First-principles data

Calculations on a Mg$_{\mathrm{Sc}}$ center in GaO$_{6}$Sc$_{3}$ (R-3) with r2SCAN with HSE06 band edges (remark: further charges may be stable) yield an emission bandwidth at 300 K for electron capture by a center of charge 0 of 0.67 eV.

With r2SCAN with HSE06 band edges, we obtain for a Si$_{\mathrm{P}}$ center in chalcopyrite MgP$_{2}$Si a full width at half maximum of the emission band at 300 K for hole capture at charge -1 of 0.29 eV.

Calculations on a V$_{\mathrm{S}}$ center in chalcopyrite AgGaS$_{2}$ with HSE06 yield a full width at half maximum of the emission band at 300 K for hole capture at charge -1 of 0.33 eV.

With HSE06, we obtain for a Hf$_{\mathrm{Al}}$ center in Al$_{7}$BN$_{8}$ (Cm) (at (0.34, 0.24, 0.17) on the 4b Wyckoff position) a full width at half maximum of the emission band at 300 K for hole capture at charge 0 of 0.73 eV.

Calculations on a V$_{\mathrm{Al}}$ center in defect chalcopyrite Al$_{2}$CdTe$_{4}$ (at (0, 0, 0.5) on the 2b Wyckoff position) with r2SCAN+rVV10 with HSE06 band edges (remark: further charges may be stable) yield an emission bandwidth at 300 K for electron capture by a center of charge -2 of 0.27 eV.

Calculations on a N$_{\mathrm{O}}$ center in BiGaO$_{6}$Te (P312) with r2SCAN with HSE06 band edges (remark: further charges may be stable) yield an emission bandwidth at 300 K for electron capture by a center of charge 0 of 0.63 eV.

With r2SCAN with HSE06 band edges, we obtain for a Mg$_{\mathrm{Tm}}$ center in LaO$_{3}$Tm (Pnma) an emission bandwidth at 300 K for electron capture by a center of charge 0 of 0.62 eV.

With r2SCAN with HSE06 band edges, we obtain for a C$_{\mathrm{N}}$ center in FNTh (R-3m) an emission bandwidth at 300 K for electron capture by a center of charge 0 of 0.46 eV.

Calculations on a Se$_{\mathrm{As}}$ center in alpha-As$_{2}$Se$_{3}$ (atomic position 4e: 0.37, 0.2, 0.76) with HSE06 yield an emission bandwidth at 300 K for electron capture by a center of charge 0 of 0.40 eV.

With r2SCAN with HSE06 band edges, we obtain for Cl on O's site in BaCO3 (Pmmn) (site 4e at 0.25 0.55 0.63) (remark: further charges may be stable) a full width at half maximum of the emission band at 300 K for hole capture at charge 0 of 1.03 eV.

With r2SCAN with HSE06 band edges, we obtain for Ta vacancy in TaRuSb (F-43m) a full width at half maximum of the emission band at 300 K for hole capture at charge 0 of 0.25 eV.

With r2SCAN with HSE06 band edges, we obtain for a v$_{\mathrm{V}}$ center in N$_{3}$Sr$_{2}$V (C2/c) (remark: further charges may be stable) an emission bandwidth at 300 K for electron capture by a center of charge +3 of 0.45 eV.